Calculated properties

## cubic SrSnO3 (space group Pm-3m)
DFT-r2SCAN results
cell volume V (5 atoms): 67.27 Å³

## MgNaRbSb (space group P4/nmm, no. 129)
DFT-r2SCAN results
volume of the conventional unit cell: 331.2 Å³
number of formula units Z: 2
volume per atom: 41.40 Å³

## GaH4InRb2 (space group Amm2, no. 38)
PET-OMAD-S+D3(BJ) (machine-learned potential) results
unit cell volume: 316.5 Å³
number of atoms in the cell: 16
volume per atom: 19.78 Å³

## MgNi2O3 (space group Immm, no. 71)
r2SCAN+U results
volume of the unit cell (Z = 2): 110.2 Å³

## BHS (space group P2_1/m, no. 11)
rVV10 results
unit cell volume (6 atoms): 78.69 Å³

## CdEr2S4 spinel
revPBE+D3 results
cell volume V: 1354 Å³
number of atoms in the cell: 56

## BP2Sb (space group P3m1, no. 156)
rev-vdW-DF2 results
volume of the unit cell (12 atoms): 239.9 Å³
volume per atom: 19.99 Å³

## MnO5S (space group C2/c, no. 15)
DFT-PBE results
volume of the unit cell (28 atoms): 322.0 Å³

## cubic perovskite F3RbZn (space group Pm-3m, no. 221)
DFT-r2SCAN results
conventional cell volume (Z = 1): 69.53 Å³
volume per atom: 13.91 Å³

## TmTaO4 (space group P2/c)
DFT-r2SCAN results
unit-cell volume: 142.9 Å³
number of atoms in the cell: 12

## stannite Ag2CdGeSe4
r2SCAN+rVV10 results
volume of the unit cell (Z = 2): 415.8 Å³

## BaSrZnGe (space group R3m)
DFT-r2SCAN results
unit cell volume (hexagonal axes): 427.6 Å³
number of atoms in the cell: 12
volume per atom: 35.63 Å³

## Co2Fe6MnNi (space group P4mm, no. 99)
DFT-HSE06 results
remark: doubtful: the cell isn't fully relaxed
unit-cell volume (10 atoms): 120.3 Å³
volume per atom: 12.03 Å³

## AgCs2I6Y (space group Fm-3m, no. 225)
SevenNet-l3i5 (machine-learned potential) results
volume of the conventional unit cell: 1810 Å³
number of formula units Z: 4

## Ga3InO6 (space group R3, no. 146)
DFT-PBEsol results
cell volume (hexagonal axes): 312.9 Å³
number of formula units Z: 3

## C3NV6 (space group R3, no. 146)
PET-MAD-S 1.6 (machine-learned potential) results
cell volume V (hexagonal axes, Z = 3): 299.8 Å³